| formula | symmetry | method | remark | result |
|---|---|---|---|---|
| VMnCoPt | Pmmm | PBEsol | doubtful | B_0 238 GPa |
| RbNa2P | Pmmn | PBEsol | - | Θ_D (elastic) 218.7 K |
| FeNi2Ga3 | P4/mmm | r2SCAN | With all its spins parallel, the crystal lies 2.0 meV per spin above this order in r2SCAN, which is far less than in the model. So its spins don't follow the model, and none of these values can be relied on | mean atomic spin moment of iron including its induced spin density 2.49 μ_B |
| Sr3BiO5 | P-1 | r2SCAN | - | heat of formation -2.41 eV per atom |